First-principles data

At the r²SCAN level, PtAu (space group P-6m2) shows an atomic volume of 16.4 Å^3/atom.

According to r²SCAN, Sr<sub>5</sub>Au<sub>2</sub>Sn (space group I4/mcm) (remark: metallic, and in good metals electrons carry most of the heat) has a Pugh's ratio B/G of 2.18, a compressional wave velocity of 2.95 km/s, a transverse speed of sound of 1.58 km/s, an average acoustic velocity of 1.76 km/s, a Debye temperature of 161 K and a lower limit of lattice thermal conductivity of 0.32 W/mK.